DFT results

Within DFT (r2SCAN), Fe7As16 in C2/m is found to have a density of 7.28 g/cc, a cohesive energy Ec of 3.47 eV per atom and a total DOS at the Fermi energy of 0.047 per eV per atom. amorphous Hf0.86Zr0.14O1.455N0.364 was studied in r²SCAN+rVV10 (remark: a learned potential made the glass), where its density equals 9.039 g/cc, its Young modulus equals 144.440 GPa, its average cation CN equals 6.117, its average bond distance equals 2.122 angstrom and its formation energy per atom (E_form) equals -3.264 eV per atom. Au5Ba7 in C2/m was studied in DFT (r2SCAN), where its density equals 6.62 g/cc, its energy relative to competing phases equals 14 meV/atom, its cohesive energy Ec equals 3.28 eV per atom and its total DOS at the Fermi energy equals 0.64 per eV per atom. KMgZnBO3Cl2 in R3 was studied in hybrid DFT (HSE06), where its density equals 2.229 g/cc, its average nearest-neighbor distance equals 1.914 angstrom, its unit-cell parameter a equals 4.952 angstrom, its c lattice constant equals 27.20 angstrom, its Zn–neighbour distance averaged over the 3 closest atoms equals 1.960 angstrom and its Mg–neighbour distance averaged over the 3 closest atoms equals 1.943 angstrom.